Calculated properties

Task: estimate the r²SCAN result for Ba2HfTiO6 (Fm-3m).
Answer: bulk modulus 176 GPa

Q: What does r2SCAN0 give for CsHgKSe$_2$ (I$\bar{4}$m2, tetragonal)?
A: The calculated smallest valence-to-conduction band gap at the same k-point is 1.669 eV.

Q: What does r²SCAN give for Al$_5$Au$_2$Sr (Immm, orthorhombic)?
A: The ⟨ε$_2$^inter⟩ (800–2500 nm) is 21.

Q: What does r²SCAN give for O$_3$SiYb (Pm$\bar{3}$m, cubic)?
A: The solar energy absorption of an opaque layer is 86 %, the visible light transmission (VLT) through a 10 nm film is 86 % and the ⟨ε$_2$^inter⟩ (800–2500 nm) is 0.39.

Q: What does r²SCAN give for RbKHfS3 (C2/c)?
A: The r2SCAN band gap before spin-orbit correction is 2.56 eV.

Task: estimate the r²SCAN result for NaGaO2 (R-3m) (at 300 K).
Answer: 50% thermal conductivity accumulation frequency 120 cm^-1 and 90% thermal conductivity accumulation frequency 260 cm^-1

Task: estimate the PBEsol result for CsHS (P2$_1$/m, monoclinic) (biaxial ε$_∥$ = +0.5%, (010) plane).
Answer: volume per atom 29.6 Å3/atom

Task: estimate the r2SCAN+rVV10 result for tetragonal molybdenum dioxide (100) on a cubic gallium antimonide (110) substrate.
Answer: smallest cross-interface atomic separation 1.89 Å and dipole-induced potential shift at the interface 0.297 eV

Task: estimate the PBEsol result for AlBa$_2$O$_6$Ta (Fm$\bar{3}$m, cubic).
Answer: lowest optical phonon frequency at Γ (imaginary shown as negative) 135.2 cm^-1

Task: estimate the r²SCAN result for CoCsHoSe$_3$ (Cmcm, orthorhombic).
Answer: Néel temperature excluding 4f moments 78 K, T$_{MF}$ (4f moments excluded) 172 K, paramagnetic Curie temperature θ$_p$ with 4f moments omitted -181 K, magnon bandwidth 33 meV and max. magnon speed 20 km/s

Q: What does r²SCAN give for $\mathrm{Vac_{Hf}}$-$\mathrm{Si_{Hf}}$ in HfO$_2$ (Pca2$_1$, orthorhombic) (remark: the host may rearrange around Si_Hf–v_Hf(-2); Si_Hf–v_Hf(-4) may not be converged)?
A: The (−2/−4) thermodynamic transition level above the valence band edge is 1.05 eV.

Task: estimate the r²SCAN result for CuS$_3$SbSr (Pbam, orthorhombic).
Answer: Cu 3d orbital occupancy per atom 9.8, band center ε_3d − E$_{VBM}$ of occupied Cu states -1.66 eV, Sb 5s orbital occupancy per atom 1.8, band center ε_5s − E$_{VBM}$ of occupied Sb states -8.94 eV, Sb 5p orbital occupancy per atom 2.5 and S 3p orbital occupancy per atom 4.9

Task: estimate the r²SCAN result for Ac2SeSBr2 (P-4m2) (+1.5% biaxial strain in the (001) plane).
Answer: lowest optical phonon frequency at Γ (imaginary shown as negative) 50.28 cm^-1, mean high-frequency relative permittivity 4.514, direction-averaged n(0) 2.125 and linear birefringence (e-ray index minus o-ray index) -0.113

Task: estimate the r²SCAN result for Ca$_2$O$_6$SrW (R3, rhombohedral).
Answer: spontaneous polarization P$_s$ 58.1 μC/cm², upper limit of the energy barrier to polarisation reversal 39.6 meV/atom, upper bound on the polar well depth 16.4 meV/atom, upper bound on the theoretical polarization switching field 31.3 MV/cm and E$_{nonpolar}$ − E$_{polar}$ 16.4 meV/atom

Task: estimate the r²SCAN result for O$_4$WZr(1$\bar{1}$1) (P$\bar{1}$, triclinic).
Answer: surface ionization potential (IP) 4.59 eV

Q: What does r²SCAN give for GaMoTiV (F$\bar{4}$3m, cubic)?
A: The λ$_{dip}$ (reflectance) is 540 nm and the R at the reflectance dip is 53 %.